DFT-r2SCAN run on Ca2PtZn7 [P-4m2, No. 115] finished: density of states at the Fermi energy including spin-orbit interaction = 0.42 per eV per atom, atomization energy per atom with SOC = 2.32 eV/atom
r²SCAN+U+rVV10 run on FrFe2Cl8 [C2/m, No. 12] finished: density of states at the Fermi energy including spin-orbit interaction = 0.15 per eV per atom
DFT-r2SCAN run on Ta4Sb [I4/m, No. 87] finished: density of states at the Fermi energy including spin-orbit interaction = 0.59 per eV per atom
DFT-r2SCAN run on FeIrGa [P-62m, No. 189] finished: density of states at the Fermi energy including spin-orbit interaction = 0.37 per eV per atom
DFT-r2SCAN run on BaRhNpS3 [P21/m] finished: density of states at the Fermi energy including spin-orbit interaction = 0.39 per eV per atom
DFT-r2SCAN run on TiPt12Ga3 [P4/mmm, No. 123] finished: density of states at the Fermi energy including spin-orbit interaction = 0.54 per eV per atom
DFT-r2SCAN run on Li2TaVSe4 [P-6m2, No. 187] finished: density of states at the Fermi energy including spin-orbit interaction = 0.14 per eV per atom
r²SCAN+rVV10 run on InTi3Te6 [P21/m] finished: density of states at the Fermi energy including spin-orbit interaction = 0.41 per eV per atom
DFT-r2SCAN run on Hf2MnFe3 [P63/mmc, No. 194] finished: density of states at the Fermi energy including spin-orbit interaction = 0.40 per eV per atom, atomization energy per atom with SOC = 5.06 eV/atom
DFT-r2SCAN run on Pd3Pt2In2 [C2/m] finished: density of states at the Fermi energy including spin-orbit interaction = 0.39 per eV per atom
r²SCAN+rVV10 run on Ba3Pd4Sb4 [C2/m, No. 12] finished: density of states at the Fermi energy including spin-orbit interaction = 0.45 per eV per atom
DFT-r2SCAN run on Hf2Fe7 [C2/m, No. 12] finished: density of states at the Fermi energy including spin-orbit interaction = 0.54 per eV per atom, atomization energy per atom with SOC = 5.06 eV/atom